| crystal | symmetry | method | result |
|---|---|---|---|
| Sn4S5 | I4/m | r²SCAN+rVV10 | mean phonon frequency (Sn) 92 cm-1; mean phonon frequency (S) 158 cm-1 |
| Sr3Al3NbSi2O14 | P321 | r2SCAN meta-GGA | mean phonon frequency (Sr) 134 cm-1; mean phonon frequency (Al) 461 cm-1; mean phonon frequency (Nb) 252 cm-1; mean phonon frequency (Si) 594 cm-1; mean phonon frequency (O) 479 cm-1 |